- Ag2AlBiO4 (P2/m): DFT-HSE06 unit cell volume (Z = 1) 114.5 Å³, volume per atom 14.31 Å³
- Li2TaNbO6 (R3): CHGNet 0.3.0 (machine-learned potential) unit cell volume (hexagonal axes, 30 atoms) 331.1 Å³, volume per atom 11.04 Å³
- orthorhombic PaCdBa2S5 (Cmc21, no. 36): r²SCAN+rVV10 unit cell volume 966.2 Å³, number of formula units Z 4, volume per atom 26.84 Å³
- Co4NiSi10 (Immm): PET-OMat-S (machine-learned potential) unit cell volume (Z = 2) 385.2 Å³